Calculated properties

With r2SCAN, we obtain for BaHg$_2$O$_2$Cl$_2$ [No. 127] an E$_{form}$ of -1.52 eV atom⁻¹.